At the r²SCAN level, AgMgAlF6 in P-31c shows a cell volume (Z = 2) of 232.6 Å³.
At the r²SCAN level, Ba2SnWO6 in Fm-3m shows a cell volume (Z = 4) of 637.2 Å³.
According to MACE-MPA-0 (a learned potential that was trained on PBE), at its own relaxed structure and not DFT's, Mg$_{2}$Cu in Fddd, #70 has a cell volume of 877.0 Å³ and a number of formula units Z of 16.
At the GFN1-xTB (tight binding) level, InGa2BP4 in R3m shows a cell volume (hexagonal axes, Z = 3) of 495.4 Å³.
According to PBEsol, NiFe in I4$_{1}$/amd, #141 has a cell volume of 86.58 Å³, a number of formula units Z of 4 and a volume per atom of 10.82 Å³.
According to PBEsol, YPb$_{3}$ in Pm$\bar{3}$m, #221 has a cell volume (4 atoms) of 110.4 Å³.
According to r2SCAN+U, CuO in P$\bar{1}$, #2 has a cell volume (Z = 32) of 643.2 Å³.
According to r2SCAN+rVV10, Cu3AuIn4Te8 in P1 has a cell volume of 488.2 Å³ and a number of formula units Z of 1.